GGA-PBE predicts that PdTe2 (No. 205) has a unit cell volume of 299.4 Å³ and a number of formula units Z of 4. GGA-PBEsol predicts that SnGeTe2 (R-3m) has a unit cell volume (hexagonal axes) of 339.9 Å³ and a number of formula units Z of 3. HSE predicts that Ti2TcO6 (No. 58) has a unit cell volume (Z = 2) of 189.5 Å³. MACE-MPA-0 (machine-learned potential) predicts that In2GaTe3 (No. 71) has a unit cell volume (12 atoms) of 351.7 Å³. HSEsol predicts that AsI3 (No. 148) has a unit cell volume (hexagonal axes) of 923.5 Å³ and a number of atoms in the cell of 24. r2SCANh predicts that beta-Ga2Se3 has a unit cell volume (Z = 4) of 502.0 Å³. r2SCAN+D3(BJ) predicts that Na2AgNbO4 (I-42m) has a unit cell volume of 249.5 Å³ and a number of formula units Z of 2. HISS gives Ti3TaC (No. 221) a unit cell volume (Z = 1) of 74.05 Å³ and a volume per atom of 14.81 Å³. r²SCAN predicts that Zr2NbCo2 (Immm) has a unit cell volume of 168.4 Å³, a number of formula units Z of 2 and a volume per atom of 16.84 Å³. PBE+U predicts that NaMoV5O15 (Cm) has a unit cell volume of 579.0 Å³, a number of atoms in the cell of 44 and a volume per atom of 13.16 Å³. LDA predicts that ZrIrSn (No. 190) has a unit cell volume (18 atoms) of 331.4 Å³. GGA-PBEsol gives Sc3AlN4 (No. 123) a unit cell volume of 84.72 Å³ and a number of formula units Z of 1. r2SCAN+rVV10 predicts that CoSiTe (P21/c) has a unit cell volume of 202.4 Å³ and a number of atoms in the cell of 12. mBEEF predicts that AgReO4 (No. 82) has a unit cell volume of 365.4 Å³ and a number of atoms in the cell of 12. r2SCAN+rVV10 gives FrKS3 (No. 36) a unit cell volume (20 atoms) of 618.6 Å³. r2SCAN+rVV10 gives CsNaAl2I8 (No. 147) a unit cell volume of 494.2 Å³ and a number of atoms in the cell of 12. BEEF-vdW predicts that AuCrO2 (No. 166) (remark: not the ground state) has a unit cell volume (hexagonal axes) of 150.9 Å³ and a number of atoms in the cell of 12. r²SCAN predicts that Ba3Si(BF4)4F6 (No. 1) has a unit cell volume (Z = 1) of 382.5 Å³ and a volume per atom of 12.75 Å³. r2SCAN+rVV10 gives MgGa2TiO6 (No. 13) a unit cell volume of 413.6 Å³, a number of atoms in the cell of 40 and a volume per atom of 10.34 Å³. PET-OMAD-S (machine-learned potential) gives Sc3SiN (No. 127) a unit cell volume (Z = 2) of 158.1 Å³ and a volume per atom of 15.81 Å³. PET-OMat-S (machine-learned potential) gives Mg7CuO8 (P2/m) a unit cell volume (16 atoms) of 154.7 Å³. PET-MAD-S 1.6 (machine-learned potential) predicts that AlIn2GaAs2P2 (No. 25) has a unit cell volume (8 atoms) of 193.6 Å³. LDA gives MgNi2B2 (No. 139) a unit cell volume of 94.69 Å³, a number of formula units Z of 2 and a volume per atom of 9.469 Å³. PET-OMat-S+D3(BJ) (machine-learned potential) predicts that KCoO2 (No. 67) has a unit cell volume (16 atoms) of 230.9 Å³. r2SCAN+rVV10 gives CuSO3 (C2/m) a unit cell volume of 263.0 Å³ and a number of atoms in the cell of 20. GGA-PBEsol predicts that YRu2Ga2B (No. 123) has a unit cell volume (Z = 1) of 91.97 Å³. r²SCAN predicts that Sc5Mg6Zr (No. 65) has a unit cell volume (Z = 2) of 552.7 Å³. LDA predicts that ScTaO4 (No. 119) has a unit cell volume of 153.9 Å³ and a number of formula units Z of 2. PBEsol+U gives SrMnO3 (No. 194) a unit cell volume (Z = 2) of 123.7 Å³ and a volume per atom of 12.37 Å³. r²SCAN predicts that InGa2N3 (No. 44) has a unit cell volume of 152.4 Å³, a number of atoms in the cell of 12 and a volume per atom of 12.70 Å³. PET-MAD-S 1.6 (machine-learned potential) predicts that PbCaSn2O6 (No. 123) has a unit cell volume (Z = 1) of 132.4 Å³ and a volume per atom of 13.24 Å³. r2SCAN+D3(BJ) gives InAl5Se5S (No. 8) a unit cell volume of 601.0 Å³ and a number of atoms in the cell of 24.